Computed values

Co9GeSi2 in Pmmn / r²SCAN / cell volume: 260.9 Å³ / number of atoms in the cell: 24
MgCdSTe in R3m / GGA-PBEsol / cell volume (hexagonal axes): 339.1 Å³ / number of formula units Z: 3
Mg4TeS3O16 in P-43m / GGA-PBEsol / cell volume (24 atoms): 512.5 Å³
Zn5Al3 in R-3m / r²SCAN / cell volume (hexagonal axes): 362.9 Å³ / number of atoms in the cell: 24 / volume per atom: 15.12 Å³
Ba3PbS4O12 in Pm / SevenNet-l3i5 (machine-learned potential) / cell volume (20 atoms): 336.7 Å³
1T-PdSe2 / HSE06+D3(BJ) / cell volume: 55.67 Å³ / number of formula units Z: 1 / volume per atom: 18.56 Å³
Cd3Zn2S3Se2 in Cm / r²SCAN / cell volume: 483.3 Å³ / number of atoms in the cell: 20
Ba2La2Zr3TiN10 in I4mm / PET-MAD-S 1.6 (machine-learned potential) / cell volume (36 atoms): 565.9 Å³